Computed values

zircon-type ErVO4 / r²SCAN shifted to the HSE06 gap / static index of refraction (electronic only): 2.04 / ε_inf: 4.16 / refractive index n (λ = 589 nm): 2.09 / long-wavelength refractive-index anisotropy: 0.171 / birefringence Δn at 589 nm: 0.186 / V-number: 28
orthorhombic CsMoO2F3 (Imma) / r²SCAN shifted to the HSE06 gap / static index of refraction (electronic only): 1.69 / ε_inf: 2.86 / refractive index n (λ = 589 nm): 1.72 / long-wavelength refractive-index anisotropy: 0.218 / birefringence Δn at 589 nm: 0.240 / V-number: 37
Cs4HF3 (Pm-3m) / r²SCAN+rVV10 shifted to the HSE06 gap / static index of refraction (electronic only): 1.60 / ε_inf: 2.57 / refractive index n (λ = 589 nm): 1.63 / V-number: 34 / energy at which direct absorption first reaches 1 per micrometre: 3.94 eV / theoretical blueshift of the absorption onset from the bandgap: 0.10 eV
Tl3Ni2F7 (Cmmm) / r²SCAN+U+rVV10 shifted to the HSE06 gap / static index of refraction (electronic only): 1.91 / ε_inf: 3.66 / refractive index n (λ = 589 nm): 1.96 / long-wavelength refractive-index anisotropy: 0.051 / birefringence Δn at 589 nm: 0.062 / V-number: 26
C16H13N3S2 (P21) / r²SCAN+rVV10 shifted to the HSE06 gap / static index of refraction (electronic only): 1.90 / ε_inf: 3.59 / refractive index n (λ = 589 nm): 1.96 / long-wavelength refractive-index anisotropy: 0.396 / birefringence Δn at 589 nm: 0.455 / V-number: 19
triclinic C14H26N2O10 (P1) / r²SCAN+rVV10 shifted to the HSE06 gap / static index of refraction (electronic only): 1.58 / ε_inf: 2.50 / refractive index n (λ = 589 nm): 1.59 / long-wavelength refractive-index anisotropy: 0.125 / birefringence Δn at 589 nm: 0.131 / V-number: 68
tetragonal CsRbSrI4 (I4mm) / r²SCAN shifted to the HSE06 gap with spin–orbit coupling / static index of refraction (electronic only): 1.74 / ε_inf: 3.02 / refractive index n (λ = 589 nm): 1.78 / long-wavelength refractive-index anisotropy: 0.012 / birefringence Δn at 589 nm: 0.013 / V-number: 23
PmAlH6 (R-3m) / r²SCAN shifted to the HSE06 gap / static index of refraction (electronic only): 2.36 / ε_inf: 5.55 / refractive index n (λ = 589 nm): 2.49 / long-wavelength refractive-index anisotropy: 0.021 / birefringence Δn at 589 nm: 0.015 / V-number: 14
CuAuAl2O4 (P-6m2) / r²SCAN shifted to the HSE06 gap with spin–orbit coupling / static index of refraction (electronic only): 2.52 / ε_inf: 6.37 / refractive index n (λ = 589 nm): 2.90 / long-wavelength refractive-index anisotropy: 0.499 / birefringence Δn at 589 nm: 0.899 / energy at which direct absorption first reaches 1 per micrometre: 2.52 eV
monoclinic C6H6CuN8O4 (P2_1/c) / r²SCAN+rVV10 shifted to the HSE06 gap / static index of refraction (electronic only): 1.68 / ε_inf: 2.82 / refractive index n (λ = 589 nm): 1.70 / long-wavelength refractive-index anisotropy: 0.101 / birefringence Δn at 589 nm: 0.107 / V-number: 47
C12H15NO (P21) / r²SCAN+rVV10 shifted to the HSE06 gap / static index of refraction (electronic only): 1.65 / ε_inf: 2.72 / refractive index n (λ = 589 nm): 1.67 / long-wavelength refractive-index anisotropy: 0.104 / birefringence Δn at 589 nm: 0.115 / V-number: 51
trigonal BeTe (P-3m1) / r²SCAN+rVV10 shifted to the HSE06 gap / static index of refraction (electronic only): 2.59 / ε_inf: 6.69 / refractive index n (λ = 589 nm): 2.73 / long-wavelength refractive-index anisotropy: 0.043 / birefringence Δn at 589 nm: 0.057 / V-number: 15; vs lab value: BeTe (F-43m): refractive index = 2.65 (at 589 nm); BeTe (zinc blende, F-43m): electronic permittivity = 7 (298 K, infrared reflection)